## HfZr4Zn5 (P4/mmm)
MACE-MPA-0 (machine-learned potential) results
unit-cell volume: 184.3 Å³
number of formula units Z: 1

## Ca2AsF (P-3m1)
PBE+D3(BJ) results
unit-cell volume (4 atoms): 93.52 Å³

## HfCrC (P3m1)
DFT (r2SCAN) results
unit cell volume (Z = 1): 40.48 Å³
volume per atom: 13.49 Å³

## RuNi4Al5 (P4/mmm)
DFT (r2SCAN) results
volume of the conventional unit cell: 120.8 Å³
number of atoms in the cell: 10

## InGaTe2 (I4/mcm)
MACE-MPA-0 (machine-learned potential) results
unit cell volume (16 atoms): 502.6 Å³

## PdIn (Pm-3m)
hybrid DFT (HSE06) results
cell volume V (Z = 1): 35.00 Å³

## BaSrRu2O6 (Fm-3m)
MACE-MPA-0 (machine-learned potential) results
conventional cell volume (40 atoms): 521.0 Å³
volume per atom: 13.02 Å³

## MgCd5S4Se2 (Cm)
DFT (r2SCAN) results
volume of the conventional unit cell (Z = 2): 625.5 Å³

## zinc-blende GaP (F-43m)
DFT (r2SCAN) results
volume of the unit cell: 162.0 Å³
number of atoms in the cell: 8

## antifluorite Na2O
PET-OMAD-S (machine-learned potential) results
unit cell volume: 170.1 Å³
number of formula units Z: 4

## TiSSe (P3m1)
DFT (LDA) results
unit cell volume: 57.03 Å³
number of atoms in the cell: 3

## cubic Zr2C (Fd-3m)
DFT (r2SCAN) results
unit-cell volume (48 atoms): 838.1 Å³

## PbMgZr2O6 (P4/mmm)
MACE-MPA-0 (machine-learned potential) results
volume of the conventional unit cell (10 atoms): 144.9 Å³

## ZnRh2O4 (Fd-3m)
DFT (r2SCAN) results
unit cell volume (56 atoms): 619.4 Å³

## Ag2ZrCl6 (R-3)
DFT (r2SCAN) results
volume of the unit cell (hexagonal axes): 679.5 Å³
number of atoms in the cell: 27

## Au2ZrOSe4 (P1)
r²SCAN+rVV10 results
volume of the conventional unit cell: 1471 Å³
number of formula units Z: 8